Computed values

HSE06@PBE run on barium acetylide [C2/m, No. 12] finished: calculated E_gap = 3.09 eV
r2SCAN+D3(BJ) run on La2SbBr2 [P-3m1, No. 164] finished: calculated E_gap = 0.00 eV
hybrid DFT (HSE06) run on NiAl15Sb12As4 [R3m, No. 160] finished: calculated E_gap = 0.00 eV
DFT (PBEsol) run on SrMgPO4F [C2/c, No. 15], fixed CaMgPO4F cell finished: calculated E_gap = 5.91 eV
hybrid DFT (HSE06) run on AlB4N5 [R3m, No. 160], at 20 gigapascals finished: calculated E_gap = 4.07 eV
hybrid DFT (HSE06) run on Rb2Li2PaTe4 [C2/m] finished: calculated E_gap = 2.17 eV
hybrid DFT (HSE06) run on FePdCu2 [I-4m2, No. 119], FM configuration finished: calculated E_gap = 0.00 eV
PBEsol+SOC run on Mg3Al [Fmmm, No. 69] finished: calculated E_gap = 0.00 eV
hybrid DFT (HSE06) run on CuGaZn [P4/nmm, No. 129], fixed CuGaAl cell finished: calculated E_gap = 0.00 eV
hybrid DFT (HSE06) run on Na2UF8 [I4/mmm, No. 139] finished: calculated E_gap = 4.88 eV
hybrid DFT (HSE06) run on Pd6SnTe2 [P-62m, No. 189] finished: calculated E_gap = 0.00 eV
hybrid DFT (HSE06) run on AuAs3 [Pmm2, No. 25] finished: calculated E_gap = 0.00 eV